Calculated properties

| compound | functional | remark | result |
|---|---|---|---|
| trigonal SrZn2P2(0001) on top of tetragonal Ba2ZnN2(001), fit 3 | r2SCAN+rVV10 | - | work of separation 1.09 J/m²; shortest distance across 1.92 Å; interface dipole 2.87 eV |
| Au(111) bonded to Ca-terminated orthorhombic perovskite-structured CaZrO3(010) | r2SCAN+rVV10 | this method failed a lab check: a work of adhesion's change between two substrates | work of separation 0.89 J/m²; work of adhesion (at most twice the metal's surface energy) 0.89 J/m²; contact angle 106 degrees |
| P63/mmc C(0001) on Pnma Ca2GeO4(100) | r2SCAN+rVV10 | this method failed a lab check: work of separation | work of separation 0.356 J/m² |
| cubic MgO(100) on top of rhombohedral RbErS2(0001) | r2SCAN+rVV10 | - | work of separation 0.141 J/m²; shortest distance across 3.84 Å; interface dipole 0.196 eV |
| Cmcm NiB(010) on P63/mmc InSe(0001) | r2SCAN+rVV10 | this method failed a lab check: work of separation | work of separation 0.39 J/m² |
| R-3m KPrO2(0001) on Fm-3m SrF2(111) | r2SCAN+rVV10 | - | work of separation 0.167 J/m²; shortest distance across 2.83 Å; interface dipole -0.0323 eV |
| cubic LaZn(111) on top of cubic CaF2(111), fit 3 | r2SCAN+rVV10 | this method failed a lab check: work of separation | work of separation 0.530 J/m² |
| Cmcm ZrSi(001) on Fm-3m Au(111) | r2SCAN+rVV10 | - | work of separation 2.86 J/m²; shortest distance across 2.45 Å; contact potential -1.61 eV |